Computed values

## BaLaZn2Si2 in P-3m1
r²SCAN results
ρλ product along [001]: 80.65 10⁻¹⁶ Ω m²

## CdAgCu in I4mm
r²SCAN results
ρλ product along [001]: 9.456 10⁻¹⁶ Ω m²